Calculated properties

[r2SCAN meta-GGA] Sn2CuLi2 in I4_1/amd, #141: resistivity times mean free path along worst axis = 20.2 ×10⁻¹⁶ Ω m²
[GLLB-SC] HgSnSe2 in R3m, #160 (remark: doubtful): mean electron effective mass = 0.33 electron masses
[LAK] Ge3Si2C in I-4m2, #119, under biaxial strain of -1% in the (001) plane (remark: doubtful: the gap is so narrow that the bands may be crossed or inverted): calculated smallest direct gap = 0.077 eV
[DFT (PBEsol)] Al6CuIr in P-6m2, #187: formation energy = -0.30 eV per atom
[r2SCAN+U, scaled to measurement] Mg4ZnO5 in C2/m: energy of Mn²⁺'s emission from r2SCAN+U = 1.69 eV
[DFT (PBEsol)] GaAlZn4Y6 in C2/m, #12: longitudinal speed of sound in a polycrystal = 4.625 km/s, transverse speed of sound in a polycrystal = 2.633 km/s, elastic Debye temperature = 310.8 K
[r2SCAN+rVV10] antiperovskite AlLa3N: electrons per atom (filled shells, N 2p) = 3.9, band centre from the Fermi level (filled shells, N 2p) = -2.98 eV
[r2SCAN meta-GGA] Ba3Ru2P4 in Pnma: net magnetic moment = 0.00 μB per atom
[WC] PbI2, freestanding sheet, in-plane ε_xx = ε_yy = +1%: electron affinity = 3.97 eV
[r2SCAN meta-GGA] Os2ZrSc in Fm-3m, #225: calculated band gap = 0.00 eV
[PBEsol+SOC] SmBi2O4Br in P4/mmm: density of states within about 0.2 eV of the Fermi level = 0.802 states/eV per atom, largest spin moment on one atom = 4.936 μB, largest orbital moment on one atom, in size = 1.733 μB
[PET-MAD-S 1.6 (machine-learned potential)] GaAl3N3P in Cm, #8: shear modulus (Hill average) = 88.34 GPa, Young's modulus (Hill average) = 223.3 GPa, highest zone-centre vibration of the computed cell = 678.7 cm⁻¹, energy of mixing from Ga4N3P and Al4N3P in the Cm structure = 4.863 meV/atom, Poisson's ratio (Hill average) = 0.264, Vickers hardness (empirical estimate) = 13.34 GPa